Calculated properties

With RPBE, we obtain for NbPdTi₂ (110) (Fm3̄m) (slab: large) an adsorption energy of H by RPBE of -0.85 eV, an adsorption energy of S by RPBE of -2.927 eV and an adsorption energy of H less that of S by RPBE of 2.08 eV.